First-principles data

When Ni<sub>2</sub>HfSb (P6<sub>3</sub>/mmc, hexagonal) is calculated with DFT (r2SCAN), the formation energy is -0.5 eV/atom.
We ran hybrid DFT (HSE06) on Ga<sub>3</sub>ScO<sub>6</sub> (R-3, rhombohedral) and found that its computed band gap is 4.4 eV.
We ran hybrid DFT (HSE06) on ZnMnSnS4 (Imma) and found that its computed band gap is 0.7 eV.
When Be<sub>2</sub>Si<sub>2</sub>Sb<sub>3</sub>P (C2, monoclinic) is calculated with DFT (r2SCAN), the density is 4.37 g/cm³, the energy above competing phases is 63 meV/atom and the cohesive energy is 3.55 eV/atom.
When Ba<sub>2</sub>MoWO<sub>8</sub> (I-4, tetragonal) is calculated with HSE06+BSE, the binding energy of the lowest direct exciton is 2.216 eV, the energy of the lowest bright exciton is 4.636 eV and the refractive index at 589 nm with excitons is 1.932.
When Im-3m Mo(110) on Fm-3m CaF2(111), fit 3 is calculated with r2SCAN+rVV10 (remark: this method failed a lab check: work of separation), the work of separation is 0.549 J/m².
We ran DFT (r2SCAN) on Zr<sub>6</sub>FeP<sub>2</sub> (P-62m, hexagonal) and found that its magnetic moment is 0.0 μB/atom.
When YPd<sub>4</sub>Zn<sub>8</sub> (I4/mmm, tetragonal) is calculated with DFT (r2SCAN), the interband ε2 (0.5 eV) is 89, the interband ε2 (0.75 eV) is 52, the interband ε2 (1 eV) is 39, the interband ε2 (1.25 eV) is 21, the interband ε2 (1.5 eV) is 14 and the interband ε2 (2 eV) is 8.8.
When ZrCuSi (Pnma, orthorhombic) is calculated with DFT (r2SCAN), the vibrational free energy (50 K) is 40 meV/atom, the vibrational free energy (100 K) is 38 meV/atom, the vibrational free energy (200 K) is 24 meV/atom, the vibrational free energy (298 K) is 1 meV/atom, the vibrational free energy (600 K) is -113 meV/atom and the vibrational free energy (1000 K) is -322 meV/atom.
We ran DFT (r2SCAN) on Na<sub>3</sub>GaS<sub>3</sub> (P2<sub>1</sub>/c, monoclinic) and found that its volume is 22 Å³/atom.
When MnTaNbO<sub>6</sub> (P4<sub>2</sub>nm, tetragonal) is calculated with r2SCAN+U, the hole mass (in the ab plane) is 3.9 m_e and the hole mass (along c) is 4.6 m_e.
We ran DFT (r2SCAN) on Nb<sub>12</sub>GaSn<sub>3</sub> (Pmmm, orthorhombic) and found that its mean Bader charge (Nb) is 0.32 e, its mean Bader charge (Ga) is -0.81 e and its mean Bader charge (Sn) is -1.00 e.
When BaAg<sub>2</sub>ScSe<sub>4</sub> (I222, orthorhombic) is calculated with r2SCAN+rVV10, the reflectance (450 nm) is 28 %, the reflectance (550 nm) is 19 %, the reflectance (633 nm) is 16 % and the reflectance (650 nm) is 18 %.
We ran hybrid DFT (HSE06) on BaY<sub>2</sub>Si<sub>2</sub>O<sub>7</sub>F<sub>2</sub> (001) (P-1, triclinic) (outermost layer Y, subsurface F, from the bulk band edges) and found that its surface ionization energy is 7.0 eV.
We ran DFT (r2SCAN) on La2ScAl (P21/m) and found that its permittivity at 633 nm (ε1) is -3.8 and its permittivity at 633 nm (ε2) is 22.
When Li<sub>3</sub>PS<sub>4</sub> glass is calculated with r2SCAN+rVV10 (remark: a learned potential made the glass; this method failed its lab check; its conductivities tend to be low), the Allen-Feldman thermal conductivity (600 K) is 0.439 W/(m K).
We ran PBEsol with spin–orbit coupling on SrPtIn<sub>2</sub> (Cmcm, orthorhombic) and found that its plasma energy is 4.0 eV, its root mean square Fermi speed is 0.58 ×10⁶ m/s, its states of both spins at Fermi level is 0.43 per eV per atom, its electron phonon coupling lambda is 0.31, its transport electron phonon coupling is 0.32 and its phonon energy below which half of the transport coupling lies is 11 meV.
When Ca<sub>2</sub>HfMoO<sub>6</sub> (P2<sub>1</sub>/c, monoclinic) is calculated with r2SCAN+U, the electrons per atom (filled shells, Hf 5d) is 1.8, the band centre from the valence band top (filled shells, Hf 5d) is -4.55 eV, the electrons per atom (filled shells, Mo 4d) is 3.7, the band centre from the valence band top (filled shells, Mo 4d) is -3.91 eV, the electrons per atom (filled shells, O 2p) is 5.1 and the band centre from the valence band top (filled shells, O 2p) is -3.59 eV.
When MgTi2Sn (P4/mmm) is calculated with DFT (PBEsol), the resistivity at 300 K is 26 μΩ cm.
When K<sub>2</sub>PdCd<sub>2</sub>Cl<sub>8</sub> (C2/m, monoclinic) is calculated with vdW-DF3-opt2, the computed smallest direct gap is 1.836 eV.
We ran DFT (r2SCAN) on SrCo<sub>4</sub>As<sub>12</sub> (Im-3, cubic) and found that its volume is 17 Å³/atom.
When TiTaB<sub>4</sub> (Immm, orthorhombic) is calculated with DFT (r2SCAN), the bulk modulus is 291 GPa.
When monoclinic LaS<sub>2</sub> is calculated with DFT (r2SCAN), the hole mass (along c) is 0.31 m_e, the hole mass (along b) is 0.51 m_e and the hole mass (along a) is 6.6 m_e.
When C<sub>4</sub>H<sub>6</sub>ClN<sub>3</sub>Zn (P2<sub>1</sub>/c, monoclinic) is calculated with r2SCAN+rVV10, the layer spacing in the crystal is 7.26 Å and the shortest contact between layers is 2.37 Å.